## cubic AuSr₂ in Fm-3m, No. 225
LDA results
cell volume: 409.0 Å³
number of atoms in the cell: 12
volume per atom: 34.08 Å³

## Mg4ZnS2Te2Se in Cm
MACE-MPA-0 (machine-learned potential) results
cell volume (20 atoms): 548.2 Å³
volume per atom: 27.41 Å³